Simulation summary

Cr2ReO6 in P42/mnm (at 300 K) was studied in r2SCAN+U, where its a-axis κ_ph within one 100 nm crystallite equals 15 W/(m K), its b-axis lattice thermal conductivity of a single 100 nm grain equals 15 W/(m K) and its c-axis lattice thermal conductivity of a single 100 nm grain equals 17 W/(m K).

B5CdEuO10 in #14 (at 300 K) was studied in DFT-r2SCAN, where its a-axis κ_ph within one 100 nm crystallite equals 2.2 W/(m K), its b-axis lattice thermal conductivity of a single 100 nm grain equals 2.2 W/(m K) and its c-axis lattice thermal conductivity of a single 100 nm grain equals 1.9 W/(m K).

Ca2O6SnZr in #146 (at 300 K) was studied in DFT-r2SCAN, where its a-axis κ_ph within one 100 nm crystallite equals 5.0 W/(m K), its b-axis lattice thermal conductivity of a single 100 nm grain equals 5.0 W/(m K) and its c-axis lattice thermal conductivity of a single 100 nm grain equals 4.6 W/(m K).

BaBi3Fe3O12Ti in #146 (at 300 K) was studied in r2SCAN+U, where its a-axis κ_ph within one 100 nm crystallite equals 1.6 W/(m K), its b-axis lattice thermal conductivity of a single 100 nm grain equals 1.6 W/(m K) and its c-axis lattice thermal conductivity of a single 100 nm grain equals 1.4 W/(m K).

Within DFT-r2SCAN, GeZr3 in #86 (at 300 K) (remark: metallic, and in good metals electrons carry most of the heat; the lattice part leaves out scattering by electrons, so may be too high) is found to have an a-axis κ_ph within one 100 nm crystallite of 2.5 W/(m K), a b-axis lattice thermal conductivity of a single 100 nm grain of 2.5 W/(m K) and a c-axis lattice thermal conductivity of a single 100 nm grain of 3.5 W/(m K).

Ga2Te2Se in Cc (at 600 K) was studied in r2SCAN+rVV10, where its a-axis κ_ph within one 100 nm crystallite equals 0.73 W/(m K), its b-axis lattice thermal conductivity of a single 100 nm grain equals 0.59 W/(m K) and its c-axis lattice thermal conductivity of a single 100 nm grain equals 1.0 W/(m K).

La3CoO6 in Cmc21 (at 600 K) was studied in r2SCAN+U, where its a-axis κ_ph within one 100 nm crystallite equals 1.3 W/(m K), its b-axis lattice thermal conductivity of a single 100 nm grain equals 1.2 W/(m K) and its c-axis lattice thermal conductivity of a single 100 nm grain equals 1.7 W/(m K).

As2HgK4 in #166 (at 300 K) was studied in r2SCAN+rVV10, where its a-axis κ_ph within one 100 nm crystallite equals 0.88 W/(m K), its b-axis lattice thermal conductivity of a single 100 nm grain equals 0.88 W/(m K) and its c-axis lattice thermal conductivity of a single 100 nm grain equals 0.84 W/(m K).

Within DFT-r2SCAN, As2O9Zr2 in #64 (at 300 K) is found to have an a-axis κ_ph within one 100 nm crystallite of 2.8 W/(m K), a b-axis lattice thermal conductivity of a single 100 nm grain of 2.9 W/(m K) and a c-axis lattice thermal conductivity of a single 100 nm grain of 2.6 W/(m K).

Within DFT-r2SCAN, CoPaS3Tl in #63 (at 300 K) (remark: metallic, and in good metals electrons carry most of the heat; the lattice part leaves out scattering by electrons, so may be too high) is found to have an a-axis κ_ph within one 100 nm crystallite of 0.92 W/(m K), a b-axis lattice thermal conductivity of a single 100 nm grain of 0.22 W/(m K) and a c-axis lattice thermal conductivity of a single 100 nm grain of 1.2 W/(m K).

defect chalcopyrite Al2HgS4 (at 300 K) was studied in DFT-r2SCAN, where its a-axis κ_ph within one 100 nm crystallite equals 1.5 W/(m K), its b-axis lattice thermal conductivity of a single 100 nm grain equals 1.5 W/(m K) and its c-axis lattice thermal conductivity of a single 100 nm grain equals 1.8 W/(m K).

BaLa2MnSe5 in #140 (at 600 K) was studied in r2SCAN+rVV10, where its a-axis κ_ph within one 100 nm crystallite equals 0.54 W/(m K), its b-axis lattice thermal conductivity of a single 100 nm grain equals 0.54 W/(m K) and its c-axis lattice thermal conductivity of a single 100 nm grain equals 0.46 W/(m K).

Within r2SCAN+U, Cr2O6Te in #136 (at 300 K) is found to have an a-axis κ_ph within one 100 nm crystallite of 18 W/(m K), a b-axis lattice thermal conductivity of a single 100 nm grain of 18 W/(m K) and a c-axis lattice thermal conductivity of a single 100 nm grain of 21 W/(m K).

Within DFT-r2SCAN, MgZnNI in Pnma (at 600 K) is found to have an a-axis κ_ph within one 100 nm crystallite of 1.4 W/(m K), a b-axis lattice thermal conductivity of a single 100 nm grain of 1.4 W/(m K) and a c-axis lattice thermal conductivity of a single 100 nm grain of 0.97 W/(m K).

CaO in P63/mmc (at 300 K) was studied in DFT-r2SCAN, where its a-axis κ_ph within one 100 nm crystallite equals 16 W/(m K), its b-axis lattice thermal conductivity of a single 100 nm grain equals 16 W/(m K) and its c-axis lattice thermal conductivity of a single 100 nm grain equals 35 W/(m K).

Within DFT-r2SCAN, AlH6LiMg in #150 (at 300 K) is found to have an a-axis κ_ph within one 100 nm crystallite of 5.9 W/(m K), a b-axis lattice thermal conductivity of a single 100 nm grain of 5.9 W/(m K) and a c-axis lattice thermal conductivity of a single 100 nm grain of 7.2 W/(m K).